Computed values

Crystal & Space group & Method & Result \\
\hline
BaPd2GeAs & I4/mmm & r2SCAN meta-GGA & Ba 5p electron count per atom (filled states) 6.0; occupied Ba 5p band center relative to the Fermi level -13.18 eV; Pd 4d electron count per atom (filled states) 9.3; occupied Pd 4d band center relative to the Fermi level -3.08 eV; Ge 4s electron count per atom (filled states) 1.6; occupied Ge 4s band center relative to the Fermi level -8.35 eV \\
NaPr2RuO6 & P2_1/c & r2SCAN meta-GGA & Pr 5d electron count per atom (filled states) 1.2; mean energy of the filled praseodymium 5d states measured from the valence band edge -2.99 eV; Ru 4d electron count per atom (filled states) 5.5; mean energy of the filled ruthenium 4d states measured from the valence band edge -4.11 eV; O 2p electron count per atom (filled states) 4.9; mean energy of the filled oxygen 2p states measured from the valence band edge -2.48 eV \\
CuPt-type PtAg & - & r2SCAN meta-GGA & Pt 5d electron count per atom (filled states) 9.1; occupied Pt 5d band center relative to the Fermi level -2.83 eV; Ag 4d electron count per atom (filled states) 9.9; occupied Ag 4d band center relative to the Fermi level -4.50 eV \\
Cs2AgBiBr6 & Fm-3m & r2SCAN+rVV10 & Bi 6p electron count per atom (filled states) 2.1; Br 4p electron count per atom (filled states) 5.5; mean energy of the filled bromine 4p states measured from the valence band edge -2.41 eV \\
TiFePt6 & P4/mmm & r2SCAN meta-GGA & Ti 3d electron count per atom (filled states) 2.8; occupied Ti 3d band center relative to the Fermi level -3.16 eV; Fe 3d electron count per atom (filled states) 6.3; occupied Fe 3d band center relative to the Fermi level -4.37 eV; Pt 5d electron count per atom (filled states) 9.0; occupied Pt 5d band center relative to the Fermi level -3.80 eV \\
Mg3RhIn3 & C2/m & r2SCAN meta-GGA & Rh 4d electron count per atom (filled states) 8.7; occupied Rh 4d band center relative to the Fermi level -2.21 eV; In 5s electron count per atom (filled states) 1.3; occupied In 5s band center relative to the Fermi level -5.65 eV; In 5p electron count per atom (filled states) 2.7; occupied In 5p band center relative to the Fermi level -2.99 eV \\
Ti5Zn & P-62m & r2SCAN meta-GGA & Ti 3d electron count per atom (filled states) 3.0; occupied Ti 3d band center relative to the Fermi level -1.13 eV; Zn 3d electron count per atom (filled states) 9.9; occupied Zn 3d band center relative to the Fermi level -6.91 eV \\
CmZnAl3 & I4mm & r2SCAN meta-GGA & Al 3p electron count per atom (filled states) 2.3; occupied Al 3p band center relative to the Fermi level -3.64 eV \\
ZnIn2Te4 & P-42m & r2SCAN+rVV10 & Zn 3d electron count per atom (filled states) 10; mean energy of the filled zinc 3d states measured from the valence band edge -6.75 eV; In 5s electron count per atom (filled states) 1.1; mean energy of the filled indium 5s states measured from the valence band edge -5.88 eV; In 5p electron count per atom (filled states) 1.7; Te 5s electron count per atom (filled states) 1.8 \\
Na2TlCeBr6 & R3 & r2SCAN+U & Br 4p electron count per atom (filled states) 5.5; mean energy of the filled bromine 4p states measured from the valence band edge -2.20 eV \\
Ba2Zn4Al3Sn & P-4m2 & r2SCAN meta-GGA & Sn 5s electron count per atom (filled states) 1.6; occupied Sn 5s band center relative to the Fermi level -7.30 eV; Sn 5p electron count per atom (filled states) 3.4; occupied Sn 5p band center relative to the Fermi level -2.77 eV \\
FeNiZn2 & P4/mmm & r2SCAN meta-GGA & Fe 3d electron count per atom (filled states) 6.9; occupied Fe 3d band center relative to the Fermi level -2.72 eV; Ni 3d electron count per atom (filled states) 9.1; occupied Ni 3d band center relative to the Fermi level -1.76 eV; Zn 3d electron count per atom (filled states) 10; occupied Zn 3d band center relative to the Fermi level -7.53 eV \\